Computed values

formula, symmetry, method, maximum PM-phase persistent d-shell moment [Bohr magnetons], largest instantaneous d-shell moment m_inst [Bohr magnetons], quasiparticle mass renormalisation
Fe-Co-Ni compound Fe3Co2Ni, P4mm, PBEsol+DMFT, 1.780, 2.371, 2.880